Calculated properties

At the PET-MAD-S 1.6 (machine-learned potential) level, Ti at the Nb position (TiNb) (14-fold site) in trigonal Ta₂Nb₂W₇Mo (P3m1, #156) (1-in-6 replacement) shows a substitution energy of -0.28 eV.

At the PET-OMAD-S (machine-learned potential) level, Re at the Ta position (ReTa) (site 3 of 3) in 4H(a)-TaSe₂ (1-in-12 replacement) (remark: doubtful: it includes the strain energy of another functional's geometry) shows a substitution energy of 0.96 eV.